DFT results

Calculations on Pd2Pt2Al [I4/mmm] (+2% uniaxial strain along [100]) with GGA-PBEsol yield a DOS within ~0.2 eV of EF of 1.008 states/eV per atom, a strain energy per atom of 2.157 meV/atom and a σ (uniaxial, tension positive) of 2.272 GPa.

Calculations on orthorhombic InTeS [Cmcm] (at 1.5 GPa) with WC yield a DOS within ~0.2 eV of EF of 0.234 states/eV per atom.

With PBEsol+SOC, we obtain for SmBi2O4Cl [P4/mmm] a DOS within ~0.2 eV of EF of 0.784 states/eV per atom, a largest on-site spin moment of 4.931 Bohr magnetons and a largest magnitude of the atomic orbital moment μL of 1.713 Bohr magnetons.

Calculations on trigonal Re3Se2Te4 [P3m1] with LDA yield a DOS within ~0.2 eV of EF of 0.934 states/eV per atom.

With r²SCAN-L, we obtain for hexagonal BaPdAs [P-6m2] a DOS within ~0.2 eV of EF of 0.672 states/eV per atom and an average vF of 4.151 10⁵ m/s.

With AM05, we obtain for W3Ni [Pm-3n] (on the lattice of Cr3Ni) a DOS within ~0.2 eV of EF of 0.655 states/eV per atom and a largest on-site spin moment of 0.000 Bohr magnetons.

Calculations on FeSi [Pm-3m] (-1.5% uniaxial strain along [001]) with r²SCAN yield a DOS within ~0.2 eV of EF of 0.258 states/eV per atom, a strain energy per atom of 3.336 meV/atom and a σ (uniaxial, tension positive) of -7.078 GPa.

Calculations on rhombohedral Cu3Si2 [R-3m] (+3.38% shear strain between [0001] and [1-100]) with HSE yield a DOS within ~0.2 eV of EF of 0.238 states/eV per atom, a strain energy per atom of 2.212 meV/atom and a shearing stress (τ) of 1.662 GPa.